First-principles data

1. ZrC12 (Fm-3m, cubic): HSE06 hybrid DFT near-Fermi-level density of states (DOS, window half-width ≈ 0.4 eV) 0.333 states/eV per atom
2. Fe6Rh5Pd (Immm, orthorhombic): r2SCAN+SOC magnetocrystalline anisotropy constant 0.11 MJ/m³, anisotropy energy E_ani 0.019 meV per magnetic atom, magnetocrystalline anisotropy field μ₀H_A 0.15 T, hardness parameter κ 0.20, theoretical maximum energy product 205 kJ/m³, μ₀M_spin 1.83 T